F2KNO (001) in Pnma (O-terminated, with N, 2 F, K and O beneath) was studied in r²SCAN, where its E_SS − E_V (filled surface states) equals 0.18 eV and its tensile surface stress τ averaged over in-plane directions equals -0.1 N/m.
Within r²SCAN, the (110) surface of Rb8ZrMo6O24 in C2/m (ending in O over Rb and 2 O) is found to have an E_SS − E_V (filled surface states) of 0.29 eV and a tensile surface stress τ averaged over in-plane directions of 0.1 N/m.
Within r2SCAN+U, CrO8P2Sb (10-1) in P2_1/m (O-terminated, with 2 O beneath) is found to have an E_SS − E_V (filled surface states) of 0.26 eV, a bulk CBM minus lowest unoccupied surface-state energy of 0.28 eV and a tensile surface stress τ averaged over in-plane directions of 1.4 N/m.
The (110) surface of Ge3N4 in I-43d (ending in half a plane of Ge over Ge and N) was studied in r²SCAN, where its E_SS − E_V (filled surface states) equals 0.41 eV and its tensile surface stress τ averaged over in-plane directions equals -0.3 N/m.
Within r²SCAN, Mg4N4Ti (-221) in P-1 (Mg4N4Ti-terminated, with Mg4N4Ti beneath) is found to have an E_SS − E_V (filled surface states) of 0.24 eV, a bulk CBM minus lowest unoccupied surface-state energy of 0.74 eV and a tensile surface stress τ averaged over in-plane directions of -0.5 N/m.
Within r2SCAN+U, the (11-2) surface of Fe2TiO5 in C2/c (ending in O over O) is found to have an E_SS − E_V (filled surface states) of 0.45 eV and a tensile surface stress τ averaged over in-plane directions of 0.9 N/m.
Within r²SCAN, Cu4Gd4Rb2S9 (20-1) in C2/m (S-terminated, with S and Cu beneath) is found to have an E_SS − E_V (filled surface states) of 0.23 eV and a tensile surface stress τ averaged over in-plane directions of -0.3 N/m.
Within r²SCAN, Mg3O8Ta2 (010) in C2/c (terminated by 2 Mg, with 2 O beneath) is found to have an E_SS − E_V (filled surface states) of 0.37 eV and a tensile surface stress τ averaged over in-plane directions of 2.0 N/m.